Computed values

compound, symmetry, case, method, result, measured
Ni₃La₂, Cmce, -, DFT-r2SCAN, E_hull 3 meV/atom; cohesive energy 4.63 eV per atom; D(E_F) 0.84 per eV per atom; Sommerfeld parameter γ from the bare DOS at E_F 9.90 mJ/(mol K²); calculated density 7.95 g/cm^3, -
hcp Co, -, "+2% strain along the [1-100] axis, no transverse cell relaxation", PBEsol+DMFT, electronic specific heat coefficient 13.84 mJ/(mol K²), unstrained Co (P63/mmc): Sommerfeld coefficient 4.73 mJ/(mol K²) (low-temperature specific heat)
InPd₅Sb, P4/mmm, -, DFT-r2SCAN, E_hull 0.0 meV/atom; cohesive energy 4.15 eV per atom; D(E_F) 0.17 per eV per atom; Sommerfeld parameter γ from the bare DOS at E_F 2.80 mJ/(mol K²); calculated density 10.55 g/cm^3; ΔE_f with SOC -0.507 eV per atom, -
ZrReSi, P-62m, -, DFT-r2SCAN, E_hull 0.0 meV/atom; cohesive energy 6.80 eV per atom; D(E_F) 0.24 per eV per atom; Sommerfeld parameter γ from the bare DOS at E_F 1.71 mJ/(mol K²); calculated density 10.56 g/cm^3; ΔE_f with SOC -0.812 eV per atom, -
Al₂Ga₂Mg, I4/mmm, -, DFT-r2SCAN, E_hull 58 meV/atom; cohesive energy 2.95 eV per atom; D(E_F) 0.27 per eV per atom; Sommerfeld parameter γ from the bare DOS at E_F 3.20 mJ/(mol K²); calculated density 3.89 g/cm^3, -
AuNi₃C, R-3m, -, PBEsol+DMFT, electronic specific heat coefficient 31.305 mJ/(mol K²), -
HfNb2Al, P4/mmm, -, PBEsol+DMFT, electronic specific heat coefficient 11.184 mJ/(mol K²), -
LaCa₂N₂, R-3m, -, r²SCAN+rVV10, E_hull 24 meV/atom; cohesive energy 4.82 eV per atom; D(E_F) 0.16 per eV per atom; Sommerfeld parameter γ from the bare DOS at E_F 1.85 mJ/(mol K²); calculated density 3.72 g/cm^3, -
GaFeRuCr, F-43m, -, PBEsol+DMFT, electronic specific heat coefficient 28.888 mJ/(mol K²), -
MoTa₂Si₆, C222, -, PBEsol+DMFT, electronic specific heat coefficient 5.931 mJ/(mol K²), -
InTa₄C₃, P6₃/mmc, -, DFT-r2SCAN, E_hull 12 meV/atom; cohesive energy 7.75 eV per atom; D(E_F) 0.33 per eV per atom; Sommerfeld parameter γ from the bare DOS at E_F 6.24 mJ/(mol K²); calculated density 13.63 g/cm^3; ΔE_f with SOC -0.612 eV per atom, -
V6RhSn, Pm-3, -, DFT-r2SCAN, E_hull 75 meV/atom; cohesive energy 4.77 eV per atom; D(E_F) 0.89 per eV per atom; Sommerfeld parameter γ from the bare DOS at E_F 16.80 mJ/(mol K²); calculated density 7.68 g/cm^3; ΔE_f with SOC -0.183 eV per atom, -
BS2, P21/c, -, r²SCAN+rVV10, "constant-volume heat capacity (Cv, 50 K) 14.7 J/(mol K); constant-volume heat capacity (Cv, 100 K) 26.7 J/(mol K); constant-volume heat capacity (Cv, 200 K) 43.2 J/(mol K); constant-volume heat capacity (Cv, 298 K) 53.4 J/(mol K); constant-volume heat capacity (Cv, 600 K) 66.9 J/(mol K); constant-volume heat capacity (Cv, 1000 K) 71.7 J/(mol K)", -
RhPdCa₂, Fm-3m, using the Ca₂PdAu cell parameters, PBEsol+DMFT, electronic specific heat coefficient 3.904 mJ/(mol K²), -
BiHfTe, R-3m, -, r²SCAN+rVV10, E_hull 115 meV/atom; cohesive energy 4.39 eV per atom; D(E_F) 0.44 per eV per atom; Sommerfeld parameter γ from the bare DOS at E_F 3.12 mJ/(mol K²); calculated density 9.60 g/cm^3; ΔE_f with SOC -0.487 eV per atom, -
LiLu2Se3, Immm, -, DFT-r2SCAN, E_hull 8 meV/atom; cohesive energy 4.84 eV per atom; D(E_F) 0.26 per eV per atom; Sommerfeld parameter γ from the bare DOS at E_F 3.72 mJ/(mol K²); calculated density 7.53 g/cm^3, -
Sn₂Al₃AgLa₃, P-62m, -, DFT-r2SCAN, E_hull 75 meV/atom; cohesive energy 4.15 eV per atom; D(E_F) 0.44 per eV per atom; Sommerfeld parameter γ from the bare DOS at E_F 9.36 mJ/(mol K²); calculated density 6.06 g/cm^3; ΔE_f with SOC -0.597 eV per atom, -
Sr2Mn2P2N, C2/m, -, DFT-r2SCAN, E_hull 0.0 meV/atom; cohesive energy 4.14 eV per atom; D(E_F) 0.21 per eV per atom; Sommerfeld parameter γ from the bare DOS at E_F 3.43 mJ/(mol K²); calculated density 4.50 g/cm^3, -
BaPtSnSi2, I4mm, -, DFT-r2SCAN, E_hull 95 meV/atom; cohesive energy 4.69 eV per atom; D(E_F) 0.35 per eV per atom; Sommerfeld parameter γ from the bare DOS at E_F 4.15 mJ/(mol K²); calculated density 7.57 g/cm^3; ΔE_f with SOC -0.625 eV per atom, -
Ni₂ZrSi₂, I4/mmm, under +6.75% shear between [100] and [001], PBEsol+DMFT, electronic specific heat coefficient 6.535 mJ/(mol K²), -
PdRh₂Mg₅, Pbam, -, DFT-r2SCAN, E_hull 43 meV/atom; cohesive energy 3.40 eV per atom; D(E_F) 0.47 per eV per atom; Sommerfeld parameter γ from the bare DOS at E_F 8.80 mJ/(mol K²); calculated density 5.54 g/cm^3, -
Na3Zn2PdO6, C2/m, -, DFT-r2SCAN, E_hull 18 meV/atom; cohesive energy 3.63 eV per atom; D(E_F) 0.61 per eV per atom; Sommerfeld parameter γ from the bare DOS at E_F 17.2 mJ/(mol K²); calculated density 5.20 g/cm^3, -
Au₅Cu₂Pd₄, C2/m, -, DFT-r2SCAN, E_hull 98 meV/atom; cohesive energy 3.79 eV per atom; D(E_F) 0.41 per eV per atom; Sommerfeld parameter γ from the bare DOS at E_F 10.6 mJ/(mol K²); calculated density 14.59 g/cm^3; ΔE_f with SOC -0.037 eV per atom, -
GaB₂Sb₃, P3m1, -, DFT-PBEsol, lowest zone-center optical phonon frequency (negative if imaginary) 48.10 cm-1; linear CTE α_avg (300 K) 4.840 ×10⁻⁶ K⁻¹; Grüneisen coefficient at a temperature of 300 K 0.677; Cp (300 K) 126.66 J/(mol K); third-law entropy at 298.15 K 164.28 J/(mol K), -
PdSr₃P₄, Immm, -, DFT-r2SCAN, E_hull 38 meV/atom; cohesive energy 3.95 eV per atom; D(E_F) 0.19 per eV per atom; Sommerfeld parameter γ from the bare DOS at E_F 3.52 mJ/(mol K²); calculated density 4.16 g/cm^3, -
C6H8MnN10O2, Aea2, -, r²SCAN+rVV10, "constant-volume heat capacity (Cv, 50 K) 59 J/(mol K); constant-volume heat capacity (Cv, 100 K) 130 J/(mol K); constant-volume heat capacity (Cv, 200 K) 216 J/(mol K); constant-volume heat capacity (Cv, 298 K) 284 J/(mol K); constant-volume heat capacity (Cv, 600 K) 443 J/(mol K); constant-volume heat capacity (Cv, 1000 K) 545 J/(mol K)", -
CsCl-type RhHf, -, -, DFT-r2SCAN, phonon entropy at 50 K 16.6 J/(mol K); phonon entropy at 100 K 41.2 J/(mol K); phonon entropy at 200 K 72.6 J/(mol K); phonon entropy at 298 K 91.8 J/(mol K); phonon entropy at 600 K 126.4 J/(mol K); phonon entropy at 1000 K 151.8 J/(mol K), -
TaPt3, Pmmn, -, DFT-r2SCAN, phonon entropy at 50 K 18.8 J/(mol K); phonon entropy at 100 K 60.8 J/(mol K); phonon entropy at 200 K 120.4 J/(mol K); phonon entropy at 298 K 158.4 J/(mol K); phonon entropy at 600 K 227.2 J/(mol K); phonon entropy at 1000 K 278.0 J/(mol K), -
In₅Y₂Ge, Pmmm, -, DFT-r2SCAN, E_hull 29 meV/atom; cohesive energy 3.51 eV per atom; D(E_F) 0.37 per eV per atom; Sommerfeld parameter γ from the bare DOS at E_F 6.88 mJ/(mol K²); calculated density 7.18 g/cm^3, -
Ba2CoAu, R3m, on the lattice of Ba2IrAu, PBEsol+DMFT, electronic specific heat coefficient 31.112 mJ/(mol K²), -
LaAg2Si2, I4/mmm, -, "ab initio molecular dynamics (r²SCAN, at a learned potential's melting point)", latent heat of fusion (AIMD) 167.5 kJ/mol; relative volume change upon fusion 10.9 %; V_solid at the calculated melting point T_m (ab initio MD) 21.38 Å³ per atom; AIMD liquid density at the calculated melting point 5.75 g/cm^3; atom-averaged self-diffusivity of the melt at the predicted melting point from first-principles molecular dynamics 3.7 10⁻⁵ cm²/s; AIMD density of states at the Fermi level of the liquid at the calculated melting point 0.45 per eV and atom, -
TiHfP₂, P-3m1, -, DFT-r2SCAN, E_hull 9 meV/atom; cohesive energy 5.82 eV per atom; D(E_F) 0.32 per eV per atom; Sommerfeld parameter γ from the bare DOS at E_F 3.00 mJ/(mol K²); calculated density 7.14 g/cm^3; ΔE_f with SOC -1.365 eV per atom, -